Computed values

At the r²SCAN+rVV10 level, KCeGeSe4 [P21] shows a Pugh's ratio B/G of 1.71, a speed of longitudinal sound waves of 3.03 km s⁻¹, a S-wave velocity V_S of 1.74 km s⁻¹, a Debye velocity of 1.93 km s⁻¹, a Debye temperature (Θ_D) of 187 K and an amorphous limit of the lattice thermal conductivity of 0.38 W/(m K).

At the r²SCAN+rVV10 level, YbOBr [P4/nmm] shows a Pugh's ratio B/G of 1.47, a speed of longitudinal sound waves of 3.26 km s⁻¹, a S-wave velocity V_S of 1.95 km s⁻¹, a Debye velocity of 2.16 km s⁻¹, a Debye temperature (Θ_D) of 239 K and an amorphous limit of the lattice thermal conductivity of 0.55 W/(m K).

At the r²SCAN level, monoclinic barium tungstate [P21/c, no. 14] shows a Pugh's ratio B/G of 2.02, a speed of longitudinal sound waves of 3.91 km s⁻¹, a S-wave velocity V_S of 2.13 km s⁻¹, a Debye velocity of 2.38 km s⁻¹, a Debye temperature (Θ_D) of 288 K and an amorphous limit of the lattice thermal conductivity of 0.75 W/(m K).

At the r²SCAN level, monoclinic ErS2 [P21/c, no. 14] shows a Pugh's ratio B/G of 1.77, a speed of longitudinal sound waves of 4.91 km s⁻¹, a S-wave velocity V_S of 2.78 km s⁻¹, a Debye velocity of 3.10 km s⁻¹, a Debye temperature (Θ_D) of 342 K and an amorphous limit of the lattice thermal conductivity of 0.80 W/(m K).

According to r²SCAN, tetragonal La2Rh4Sn3Bi [P-4m2, no. 115] (remark: metallic, and in good metals electrons carry most of the heat) has a Pugh's ratio B/G of 4.51, a speed of longitudinal sound waves of 4.00 km s⁻¹, a S-wave velocity V_S of 1.65 km s⁻¹, a Debye velocity of 1.87 km s⁻¹, a Debye temperature (Θ_D) of 198 K and an amorphous limit of the lattice thermal conductivity of 0.51 W/(m K).

According to r²SCAN+rVV10, Ba2AgGaN [P21/m] (remark: metallic, and in good metals electrons carry most of the heat) has a Pugh's ratio B/G of 2.56, a speed of longitudinal sound waves of 2.89 km s⁻¹, a S-wave velocity V_S of 1.46 km s⁻¹, a Debye velocity of 1.64 km s⁻¹, a Debye temperature (Θ_D) of 162 K and an amorphous limit of the lattice thermal conductivity of 0.36 W/(m K).

At the r²SCAN level, tetragonal Y5Zn2Al [I4/mcm, no. 140] (remark: metallic, and in good metals electrons carry most of the heat) shows a Pugh's ratio B/G of 2.38, a speed of longitudinal sound waves of 4.23 km s⁻¹, a S-wave velocity V_S of 2.19 km s⁻¹, a Debye velocity of 2.46 km s⁻¹, a Debye temperature (Θ_D) of 247 K and an amorphous limit of the lattice thermal conductivity of 0.55 W/(m K).

At the r²SCAN level, tetragonal Y2Cu4GaSi3 [P-4m2, no. 115] (remark: metallic, and in good metals electrons carry most of the heat) shows a Pugh's ratio B/G of 1.88, a speed of longitudinal sound waves of 5.75 km s⁻¹, a S-wave velocity V_S of 3.21 km s⁻¹, a Debye velocity of 3.57 km s⁻¹, a Debye temperature (Θ_D) of 424 K and an amorphous limit of the lattice thermal conductivity of 1.1 W/(m K).

At the r²SCAN level, orthorhombic Zr2Co3Ga4 [Fmmm, no. 69] (remark: metallic, and in good metals electrons carry most of the heat) shows a Pugh's ratio B/G of 2.16, a speed of longitudinal sound waves of 5.14 km s⁻¹, a S-wave velocity V_S of 2.75 km s⁻¹, a Debye velocity of 3.07 km s⁻¹, a Debye temperature (Θ_D) of 372 K and an amorphous limit of the lattice thermal conductivity of 0.98 W/(m K).

According to r²SCAN+rVV10, triclinic C2H12Cl2N8O10Sr [P-1, no. 2] has a Pugh's ratio B/G of 2.80, a speed of longitudinal sound waves of 3.90 km s⁻¹, a S-wave velocity V_S of 1.92 km s⁻¹, a Debye velocity of 2.15 km s⁻¹, a Debye temperature (Θ_D) of 296 K and an amorphous limit of the lattice thermal conductivity of 0.92 W/(m K).

At the r²SCAN+rVV10 level, orthorhombic AuAlTe2 [Pccm, no. 49] shows a Pugh's ratio B/G of 1.75, a speed of longitudinal sound waves of 2.35 km s⁻¹, a S-wave velocity V_S of 1.34 km s⁻¹, a Debye velocity of 1.48 km s⁻¹, a Debye temperature (Θ_D) of 141 K and an amorphous limit of the lattice thermal conductivity of 0.28 W/(m K).

At the r²SCAN level, Ba3InAlGe2 [Imm2] (remark: metallic, and in good metals electrons carry most of the heat) shows a Pugh's ratio B/G of 1.61, a speed of longitudinal sound waves of 3.61 km s⁻¹, a S-wave velocity V_S of 2.10 km s⁻¹, a Debye velocity of 2.33 km s⁻¹, a Debye temperature (Θ_D) of 216 K and an amorphous limit of the lattice thermal conductivity of 0.42 W/(m K).

At the r²SCAN+U level, trigonal SrCaMnF6 [P312, no. 149] shows a Pugh's ratio B/G of 2.59, a speed of longitudinal sound waves of 5.30 km s⁻¹, a S-wave velocity V_S of 2.67 km s⁻¹, a Debye velocity of 3.00 km s⁻¹, a Debye temperature (Θ_D) of 357 K and an amorphous limit of the lattice thermal conductivity of 0.95 W/(m K).

According to r²SCAN+rVV10, orthorhombic SrTb2Se4 [Pnma, no. 62] has a Pugh's ratio B/G of 1.93, a speed of longitudinal sound waves of 3.88 km s⁻¹, a S-wave velocity V_S of 2.15 km s⁻¹, a Debye velocity of 2.39 km s⁻¹, a Debye temperature (Θ_D) of 236 K and an amorphous limit of the lattice thermal conductivity of 0.50 W/(m K).

According to r²SCAN, monoclinic Sr9Cu2Zn4O14 [C2/m, no. 12] has a Pugh's ratio B/G of 2.16, a speed of longitudinal sound waves of 5.37 km s⁻¹, a S-wave velocity V_S of 2.87 km s⁻¹, a Debye velocity of 3.21 km s⁻¹, a Debye temperature (Θ_D) of 384 K and an amorphous limit of the lattice thermal conductivity of 1.0 W/(m K).

According to r²SCAN+rVV10, Ba2HoInSe5 [Cmc21] has a Pugh's ratio B/G of 1.75, a speed of longitudinal sound waves of 3.49 km s⁻¹, a S-wave velocity V_S of 1.99 km s⁻¹, a Debye velocity of 2.21 km s⁻¹, a Debye temperature (Θ_D) of 213 K and an amorphous limit of the lattice thermal conductivity of 0.43 W/(m K).

According to r²SCAN, tetragonal BaIrPdGe2 [I-4m2, no. 119] (remark: metallic, and in good metals electrons carry most of the heat) has a Pugh's ratio B/G of 2.26, a speed of longitudinal sound waves of 3.49 km s⁻¹, a S-wave velocity V_S of 1.84 km s⁻¹, a Debye velocity of 2.06 km s⁻¹, a Debye temperature (Θ_D) of 218 K and an amorphous limit of the lattice thermal conductivity of 0.51 W/(m K).

At the r²SCAN level, rhombohedral MgPt6Al8 [R-3, no. 148] (remark: metallic, and in good metals electrons carry most of the heat) shows a Pugh's ratio B/G of 2.04, a speed of longitudinal sound waves of 5.18 km s⁻¹, a S-wave velocity V_S of 2.82 km s⁻¹, a Debye velocity of 3.15 km s⁻¹, a Debye temperature (Θ_D) of 371 K and an amorphous limit of the lattice thermal conductivity of 0.94 W/(m K).

According to r²SCAN, monoclinic Ag2Mn2GeS6 [C2/m, no. 12] has a Pugh's ratio B/G of 2.06, a speed of longitudinal sound waves of 3.93 km s⁻¹, a S-wave velocity V_S of 2.13 km s⁻¹, a Debye velocity of 2.38 km s⁻¹, a Debye temperature (Θ_D) of 263 K and an amorphous limit of the lattice thermal conductivity of 0.63 W/(m K).

According to r²SCAN, tetragonal ScPd6Au [P4/mmm, no. 123] (remark: metallic, and in good metals electrons carry most of the heat) has a Pugh's ratio B/G of 3.29, a speed of longitudinal sound waves of 4.49 km s⁻¹, a S-wave velocity V_S of 2.09 km s⁻¹, a Debye velocity of 2.35 km s⁻¹, a Debye temperature (Θ_D) of 280 K and an amorphous limit of the lattice thermal conductivity of 0.77 W/(m K).

At the r²SCAN level, tetragonal Sc3IrPd2 [P4/mmm, no. 123] (remark: metallic, and in good metals electrons carry most of the heat) shows a Pugh's ratio B/G of 3.00, a speed of longitudinal sound waves of 4.80 km s⁻¹, a S-wave velocity V_S of 2.30 km s⁻¹, a Debye velocity of 2.59 km s⁻¹, a Debye temperature (Θ_D) of 298 K and an amorphous limit of the lattice thermal conductivity of 0.78 W/(m K).

At the r²SCAN level, orthorhombic-I zirconium dioxide [Pbca, no. 61] shows a Pugh's ratio B/G of 2.20, a speed of longitudinal sound waves of 7.62 km s⁻¹, a S-wave velocity V_S of 4.06 km s⁻¹, a Debye velocity of 4.53 km s⁻¹, a Debye temperature (Θ_D) of 592 K and an amorphous limit of the lattice thermal conductivity of 1.7 W/(m K). Experiment gives ZrO2 (phase not stated) a longitudinal speed of sound of 7020 m/s (ceramic, sample density 5.70 g/cm3) and a transverse speed of sound of 3660 m/s (ceramic, sample density 5.70 g/cm3).

According to r²SCAN, orthorhombic Mg5Pd6P [Cmmm, no. 65] (remark: metallic, and in good metals electrons carry most of the heat) has a Pugh's ratio B/G of 4.23, a speed of longitudinal sound waves of 4.47 km s⁻¹, a S-wave velocity V_S of 1.90 km s⁻¹, a Debye velocity of 2.14 km s⁻¹, a Debye temperature (Θ_D) of 257 K and an amorphous limit of the lattice thermal conductivity of 0.74 W/(m K).

At the r²SCAN+U level, monoclinic Co3Sb(PO4)4 [Pm, no. 6] shows a Pugh's ratio B/G of 1.22, a speed of longitudinal sound waves of 5.40 km s⁻¹, a S-wave velocity V_S of 3.38 km s⁻¹, a Debye velocity of 3.72 km s⁻¹, a Debye temperature (Θ_D) of 491 K and an amorphous limit of the lattice thermal conductivity of 1.3 W/(m K).